Calculations on ZnMg3S3Se in R3m with DFT-LDA yield a volume per atom of 22.3 Å³ per atom.
With HSE, we obtain for Ni5CuSb2 in R-3m a density of states N(E) averaged over approximately EF ± 0.2 eV of 0.374 states/eV per atom.